[r2SCAN meta-GGA] cubic AgNi4Sn in F-43m: bulk modulus K = 163 GPa
[r2SCAN meta-GGA] hexagonal Ti2Mn3Ge in P63/mmc: volume = 14.2 Å^3/atom
[RPA@r²SCAN] tetragonal TiSiO4 in I-4m2: heat of formation = -2.96 eV atom⁻¹
[r2SCAN meta-GGA] LaxY1−xIr3B2 (x = 0.733) in P6/mmm, randomly substituted solid solution: mean separation between nearest-neighbor lanthanum atoms = 3.11 Å, average La–Y bond length = 3.13 Å, average La–Ir bond length = 3.18 Å, average La–B bond length = 3.19 Å, mean separation between nearest-neighbor yttrium atoms = 3.11 Å, average Y–Ir bond length = 3.15 Å
[r2SCAN meta-GGA] FeCo in Fd-3m, (111) surface, ending in Fe over Co: Fe magnetic moment (topmost sites, within atomic spheres) = 3.12 μ_B, Co magnetic moment (topmost sites, within atomic spheres) = 1.95 μ_B
[r²SCAN+D3] tetragonal NaAlGe in P4/nmm: compressional wave velocity vp = 5.03 km s⁻¹, transverse speed of sound = 2.95 km s⁻¹, characteristic Debye temperature Θ = 353 K
[r2SCAN meta-GGA] orthorhombic NbCuNi6 in Cmmm: heat of formation = -0.05 eV atom⁻¹
[HSE06 hybrid DFT] monoclinic BeAlH5 in P21: calculated min. direct gap = 4.78 eV, calculated band gap with SOC = 4.78 eV